{"formula": "Y₂TcAl₃", "sg": "P6₃/mmc", "xc": "DFT (r2SCAN)", "conventional cell volume [Å³]": 234.4, "number of formula units Z": 2}
{"formula": "Mn₂Co₂Ni₂InAl", "sg": "P-4m2", "xc": "DFT (r2SCAN)", "conventional cell volume (8 atoms) [Å³]": 101.2}